Computed values

compound & symmetry & theory & vibrational contribution to the entropy at 50 K [J/(mol K)] & vibrational contribution to the entropy at 100 K [J/(mol K)] & vibrational contribution to the entropy at 200 K [J/(mol K)] & vibrational contribution to the entropy at 298 K [J/(mol K)] & vibrational contribution to the entropy at 600 K [J/(mol K)] & vibrational contribution to the entropy at 1000 K [J/(mol K)] \\
\hline
Ba2 Fe1 In1 O5 & Cmc2$_{1}$ & r2SCAN+U & 24.3 & 73.8 & 164.7 & 234.9 & 378.0 & 489.6 \\